Computed values

- AgCoIr in No. 107: DFT (LDA) (remark: another spin order may be lower) total magnetic moment 0.99 μB/formula unit
- Ac₄Ge₆Mg₇ in No. 12: DFT (r2SCAN) total magnetic moment 0.97 μB/formula unit
- Bi₂Br₇Cs in No. 62: HSEsol total magnetic moment 0.00 μB/formula unit
- BiCu₃S₄ in No. 31: DFT (r2SCAN) total magnetic moment 0.00 μB/formula unit
- RbCoF4 in Amm2: DFT (r2SCAN) (remark: another spin order may be lower) total magnetic moment 1.33 μB/formula unit
- Ni3Ge2O5(OH)4 in P31m: r2SCAN+U+rVV10 (remark: the magnetic order is undecided) total magnetic moment 6.00 μB/formula unit
- GaLa₃Se₆ in No. 36: DFT (r2SCAN) total magnetic moment 0.00 μB/formula unit
- Ho2Te3 in Fddd: DFT (r2SCAN) (remark: 4f moments left out) total magnetic moment 0.00 μB/formula unit
- As₃Ga₃Ti₁₀ in No. 189: DFT (r2SCAN) total magnetic moment 0.00 μB/formula unit
- 1T-vanadium diselenide: LDA (VWN) total magnetic moment 0.00 μB/formula unit
- Co₅Fe in No. 8: DFT-PBEsol (remark: another spin order may be lower) total magnetic moment 10.16 μB/formula unit
- Mn₇Pd₃ in No. 12: hybrid DFT (HSE06) (remark: another spin order may be lower) total magnetic moment 29.08 μB/formula unit
- Rh₂Te₄V in No. 12: DFT (r2SCAN) total magnetic moment 0.00 μB/formula unit
- Be₂Cl₆Ra in No. 1: r2SCAN+rVV10 total magnetic moment 0.00 μB/formula unit
- BSi₅W₃ in No. 63: DFT (r2SCAN) total magnetic moment 0.00 μB/formula unit
- Co₃Ga₆Ni₂Rh in No. 139: DFT (LDA) (remark: doubtful) total magnetic moment 0.26 μB/formula unit
- Hf4C3 in C2/m: r2SCAN+rVV10 total magnetic moment 0.00 μB/formula unit
- Co₅CuTi₆ in No. 65: DFT-PBEsol (remark: another spin order may be lower) total magnetic moment 2.85 μB/formula unit
- beryllium diphosphide (BeP₂) in No. 15: DFT (r2SCAN) total magnetic moment 0.00 μB/formula unit
- TaV7O in I-4m2: DFT-PBEsol total magnetic moment 0.00 μB/formula unit
- CuLiLu₂Se₄ in No. 166: DFT (r2SCAN) total magnetic moment 0.00 μB/formula unit
- CrMnO₈P₂ in No. 11: PBE+U (remark: other calculations of this phase find no net moment) total magnetic moment 7.00 μB/formula unit
- NbSeZr in No. 129: r2SCAN+rVV10 total magnetic moment 0.00 μB/formula unit
- thallium bismuth sulfide (TlBiS₂) in No. 194: r2SCAN+rVV10 total magnetic moment 0.00 μB/formula unit